DFT results

compound & symmetry & theory & rms displacement along one axis at 0 K (Mg) [Å] & rms displacement along one axis at 0 K (Co) [Å] & rms displacement along one axis at 0 K (V) [Å] & rms displacement along one axis at 0 K (O) [Å] \\
\hline
orthorhombic magnesium cobalt vanadium oxide (Mg₁₄CoVO₁₆) & #47 & r²SCAN+U & 0.047 & 0.038 & 0.036 & 0.051 \\